DFT results

| Crystal | Symmetry | Theory | Lowest optical phonon at the zone centre (negative if imaginary) [cm⁻¹] | Electron-phonon coupling constant λ | Electrons' mean free path at 300 K [nm] |
|---|---|---|---|---|---|
| NbWAl₆ | Cmmm, no. 65 | DFT-PBEsol | 74.95 | 0.780 | 3.451 |